Calculated properties

- Nb3CrGa2C2 (P3m1, no. 156): r2SCAN magnon bandwidth 294 meV